DFT results

r2SCAN gives Ba7In2Se6F8 [C2/m] a bulk modulus of 42 GPa.

r2SCAN gives La2Ti2O7 [Cmc21, #36] a strongest infrared line of 211 cm-1, a strongest infrared line's intensity of 3209 km/mol, a total infrared intensity of 16005 km/mol and a highest polar longitudinal frequency of 832 cm-1.

r2SCAN predicts that Pt9Zn2Ga [P4/mmm, #123] has an interband ε2 (0.5 eV) of 53, an interband ε2 (0.75 eV) of 35, an interband ε2 (1 eV) of 33, an interband ε2 (1.25 eV) of 29, an interband ε2 (1.5 eV) of 27 and an interband ε2 (2 eV) of 31.

r2SCAN+U gives Ra2YCu2CoO7 [Pmmm] a calculated band gap of 0.34 eV.

MACE-MPA-0 (machine-learned potential) gives CaZn2GaAl [Imm2, #44] a bulk modulus of 54 GPa.

r2SCAN gives Ti4PdZn [P4/mmm, #123] a field gradient Vzz (Pd) of -8.31 ×10²¹ V/m², a field gradient's asymmetry (Pd) of 0.00, a quadrupole coupling size (Pd) of 133 MHz, a highest NQR line (Pd) of 39.8 MHz, a field gradient Vzz (Zn) of -1.59 ×10²¹ V/m² and a field gradient's asymmetry (Zn) of 0.00.

GAM gives Si13C [Imm2, #44] a calculated band gap of 0.27 eV.

r2SCAN+U gives CuRh3O6 [R3, #146] a magnetisation of 0.22 T and a spin polarisation at Fermi level of -99 %.

r2SCAN predicts that YSc2Zn [Immm] has a field gradient Vzz (Zn) of -0.17 ×10²¹ V/m², a field gradient's asymmetry (Zn) of 0.06, a quadrupole coupling size (Zn) of 0.498 MHz and a highest NQR line (Zn) of 0.149 MHz.

r2SCAN+rVV10 gives C5H5F5O2Zn [P-1, #2] an electron mass (at 3° from a) of 20 m_e and an electron mass (at 11° from b) of 30 m_e.

r2SCAN+U gives SrNi2V2O8 [I41cd, #110] a bulk modulus of 100 GPa.

r2SCAN shifted to the HSE06 gap predicts that In3GaO6 [Cmc21, #36] has a refractive index at long wavelengths of 2.02, an electronic permittivity of 4.06, a refractive index at 589 nm of 2.08, a birefringence at long wavelengths of 0.034, a birefringence at 589 nm of 0.033 and an onset of direct absorption at 1 per μm of 3.07 eV.